DFT results

Task: estimate the HSE06 result for Mg₂CdZnS₄ (space group R3m).
Answer: atomic volume 17.9 Å³ per atom

Task: estimate the r2SCAN result for KSbB₂O₆ (space group Cc) (calculated at 300 K).
Answer: frequency below which phonons contribute 50% of κ_L in 100 nm grains 58 cm⁻¹

Q: What does r2SCAN+U give for Ca₂CoWO₆ (space group P2₁/c)?
A: The rms vibrational amplitude of calcium along a single axis at T = 298 K is 0.084 Å, the rms vibrational amplitude of cobalt along a single axis at T = 298 K is 0.068 Å, the rms vibrational amplitude of tungsten along a single axis at T = 298 K is 0.057 Å and the rms vibrational amplitude of oxygen along a single axis at T = 298 K is 0.082 Å.

Q: What does r2SCAN give for Ti₃PdN (space group I4/mcm)?
A: The K_0 is 195 GPa.

Q: What does r2SCAN give for La₅Ti₂O₁₂ (space group C2/m)?
A: The density of states at the Fermi energy is 0.42 per eV per atom.

Q: What does r2SCAN+rVV10 give for hexagonal tungsten mononitride (0001) on top of hexagonal silicon nitride (0001) (remark: this method failed a lab check: work of separation)?
A: The work of separation (WoS) is 4.07 J/m².

Task: estimate the r2SCAN result for NO3Br (space group P212121).
Answer: n (E ∥ a) 1.564, index of refraction for b-polarized light 1.533 and refractive index for light polarized along the c axis 2.403

Task: estimate the r2SCAN with spin–orbit coupling result for RaBi₂O₄ (space group C2/m).
Answer: spin splitting ΔE_VB 0.00 meV, spin-splitting parameter α of the valence band 0.00 eV Å, CB spin splitting 0.00 meV and SOC-induced spin-splitting parameter α (conduction band) 0.00 eV Å

Q: What does HSE06 give for a (10-10) slab of Mg₃Y₃Zn₂Al (~13 Å thick, indexed on the ordered crystal's axes)?
A: The calculated band gap is 0.00 eV.

Q: What does r2SCAN give for Nb6Co16Ge7 (space group Fm-3m)?
A: The shear modulus is 110 GPa, the modulus of elasticity in tension is 281 GPa, the Poisson ratio (ν) is 0.27, the ρ_calc is 9.09 g/cm3, the bulk modulus under hydrostatic loading is 208 GPa and the A_U is 0.00.

Q: What does r2SCAN+rVV10 with HSE06 band edges give for I-42d AgAlS2(101) on P-4m2 InGaP2(100) [zincblende (110)]?
A: The E_v(AgAlS₂) - E_v(InGaP₂) is -0.950 eV and the E_c(AgAlS₂) - E_c(InGaP₂) is 0.461 eV.

Q: What does HSE06 give for BiMg₃Al₅Te₉ (space group P1)?
A: The calculated minimum direct band gap is 2.10 eV and the calculated band gap with SOC is 1.93 eV.

Task: estimate the PBEsol result for C54 TiSi2 (space group Fddd) (+0.8% biaxial strain in the (100) plane).
Answer: electrical resistivity at 300 K 11.4 μΩ cm
Experimentally, unstrained TiSi2 (C54, Fddd) has a resistivity of 15 μΩ cm (approximate).

Task: estimate the WC result for beta-CoGa (under 5 GPa pressure).
Answer: electronic density of states near the Fermi level (within about 0.2 eV) 0.690 states/eV per atom and average band velocity magnitude at E_F 2.662 10⁵ m/s

Q: What does HSE06 give for Li4PbRhO6 (space group C2)?
A: The largest sphere-integrated Rh moment magnitude is 0.59 μ_B and the largest sphere-integrated O moment magnitude is 0.11 μ_B.

Task: estimate the HSE06 result for Si on Al's site next to Zr on Al's site in wurtzite AlN (space group P63mc).
Answer: binding energy (energy released on pairing) for E_F at the VBM -0.48 eV, binding energy (energy released on pairing) for E_F at midgap -0.48 eV and binding energy (energy released on pairing) for neutral pair from neutral constituents 1.09 eV

Task: estimate the r2SCAN result for KPrP₄O₁₂ (space group P2₁).
Answer: highest electromechanical coupling k² in the thickness-shear mode 1.3 %, maximum e_31,f 0.22 C/m² and highest figure of merit for piezoelectric energy harvesting 0.81 GPa

Task: estimate the r2SCAN result for Hf₄AgAuN₂ (space group Amm2).
Answer: C44 38.9 GPa, C55 108 GPa and C66 105 GPa

Q: What does vdW-DF-C09 give for vanadium(IV) selenide (space group P-3m1) (ferromagnetically ordered) (remark: doubtful)?
A: The magnetization M is 0.19 μB per atom.

Q: What does r2SCAN give for HfNb₃ (space group Cmcm)?
A: The worst-axis resistivity scaling figure of merit ρ_0 × λ is 8.55 ×10⁻¹⁶ Ω m².

Task: estimate the r2SCAN result for AgCuGa₂Se₄ (space group I-4).
Answer: temperature coefficient of the band gap at 300 K -0.10 meV/K, zero-point motion correction to the bandgap -44 meV, band gap renormalization at 300 K -52 meV, E_g(300 K) − E_g(0 K) -8 meV and mean optical dielectric constant 8.90

Task: estimate the r2SCAN result for Au₆Zn₆Ga (space group P6/mmm).
Answer: interband part of Im ε(ω) at a photon energy of 0.5 eV 132, interband part of Im ε(ω) at a photon energy of 0.75 eV 74, interband part of Im ε(ω) at a photon energy of 1 eV 55, interband part of Im ε(ω) at a photon energy of 1.25 eV 46, interband part of Im ε(ω) at a photon energy of 1.5 eV 33 and interband part of Im ε(ω) at a photon energy of 2 eV 19

Task: estimate the r2SCAN+U+rVV10 result for CsMnPuCl₆ (space group P312).
Answer: E above hull 70 meV/atom, ρ_calc 3.46 g/cm3 and ΔH_f (incl. SOC) -2.100 eV atom⁻¹

Q: What does HSE06 with spin–orbit coupling give for CdZnSi₂As₄ (space group I-4)?
A: The intrinsic σ/τ at 900 K is 0.00020 ×10¹⁸ per Ω m s.

Task: estimate the r2SCAN+rVV10 with HSE06 band edges result for an Er(Ca) center in Ca₆Sb₂AsP (space group P2₁/c) (Wyckoff position 4e (0.37, 0.05, 0.25), at the chemical potential limit most favorable to the defect).
Answer: formation energy ΔE_f with the Fermi level at the center of the bandgap 0.85 eV

Q: What does r2SCAN give for monoclinic argentic oxide?
A: The K_0 is 76 GPa.

Task: estimate the HSE06 result for a Cl(S) center in diterbium trisulfide (space group Pnma) (Wyck. 4c, x/a = 0.27, y/b = 0.25, z/c = 0.2) (remark: 4f levels left out).
Answer: E(+/0) - E_VBM 1.30 eV and donor ionization energy (+/0) 0.02 eV

Task: estimate the r2SCAN result for BaZn₂ (space group Imma).
Answer: wavelength at the reflectance minimum 730 nm and reflectance R(λ_dip) 50 %

Q: What does PET-OMAD-S (machine-learned potential) give for Ag₂AlGaS₄ (space group I-4)?
A: The atomic volume is 20.8 Å³ per atom.

Task: estimate the r2SCAN+U result for Sr3Ta2VO9 (space group P-3m1).
Answer: shear modulus 97.4 GPa, modulus of elasticity in tension 243 GPa, Poisson ratio (ν) 0.25, ρ_calc 7.03 g/cm3, bulk modulus under hydrostatic loading 160 GPa and A_U 0.21

Q: What does r2SCAN give for barium dimolybdate (space group Pa-3)?
A: The ρ_calc is 2.61 g/cm3, the energy relative to competing phases is 76 meV/atom and the energy of cohesion is 5.73 eV atom⁻¹.

Q: What does HSE06 give for SrCaSn (space group F-43m)?
A: The calculated band gap is 1.05 eV.